crystal	system	theory	remark	formation energy in charge state +1 [eV]	formation energy in charge state 0 [eV]	formation energy in charge state -1 [eV]
amorphous O66.67Si16.67Zr16.67	Ta on the Zr site, averaged over sites, EF = E_VBM, chemical potentials from bcc Ta and ω-Zr	DFT-r2SCAN	the same calculation in HSE06 failed its lab check; a learned potential made the glass	-0.68	2.98	7.09